Computed values

At the DFT-r2SCAN level, AgC$_2$Na$_2$O$_6$ in P2$_1$/c shows an average electron effective mass of 6.20 m0.
According to r²SCAN+rVV10 with HSE06 band edges, the W(100) (Im$\bar{3}$m)/AlF$_3$(01$\bar{1}$2) (R$\bar{3}$c) interface (remark: this method failed a lab check: a barrier's change between two metals on one substrate) has a φ$_{Bn}$ of 3.30 eV and a φ$_{Bp}$ of 7.44 eV.